DFT results

formula & symmetry & functional & result \\
\hline
wurtz-stannite Cu$_2$MgSiS$_4$ & - & HSE06 & cell volume V 303.7 Å³; number of atoms in the cell 16; volume per atom 18.98 Å³ \\
NbS$_2$ (niobium disulphide) & R-3m & rev-vdW-DF2 & conventional cell volume (hexagonal axes, Z = 3) 176.7 Å³ \\
W$_3$SiN$_6$ & P31m & r²SCAN & volume of the unit cell (Z = 6) 645.0 Å³; volume per atom 10.75 Å³ \\
CuBe4AlO6 & R-3m & r2SCAN+U & unit cell volume (hexagonal axes) 281.2 Å³; number of atoms in the cell 36; volume per atom 7.810 Å³ \\
Ni$_3$Sn & I4/mmm & PBEsol & unit cell volume (8 atoms) 99.54 Å³; volume per atom 12.44 Å³ \\
ZnSnP$_2$ (zinc tin diphosphide) & Aem2 & LDA & unit cell volume 698.4 Å³; number of formula units Z 8 \\
KNaH$_2$ & P4/mmm & PBEsol & unit cell volume 73.06 Å³; number of formula units Z 1 \\
NbW$_2$Re$_4$ & I4mm & PBEsol & unit-cell volume (14 atoms) 214.6 Å³ \\
Ba$_2$In$_2$O$_5$ (barium indium oxide) & I-42m & SevenNet-l3i5 (machine-learned potential) & unit cell volume 326.8 Å³; number of atoms in the cell 18 \\
MoW3O6 & R3 & r²SCAN & volume of the conventional unit cell (hexagonal axes) 316.3 Å³; number of formula units Z 3; volume per atom 10.54 Å³ \\
Ba$_5$SiBi$_2$ & Pnma & r2SCAN+rVV10 & cell volume 1335 Å³; number of atoms in the cell 32 \\
BNO$_4$ & P3$_1$21 & PBE & unit cell volume 140.8 Å³; number of formula units Z 3 \\
PbSiGe2 & Pmm2 & PBEsol & unit cell volume (4 atoms) 104.1 Å³ \\
Bi$_3$Te$_4$ & R-3m & r2SCAN+D4 & volume of the unit cell (hexagonal axes, 21 atoms) 731.0 Å³ \\
TaZr$_3$Si$_2$Ge$_2$ & Pm & optB88-vdW & conventional cell volume 143.4 Å³; number of formula units Z 1 \\
Zn$_4$S$_3$Se & P3m1 & PBE & unit cell volume 168.6 Å³; number of formula units Z 1; volume per atom 21.08 Å³ \\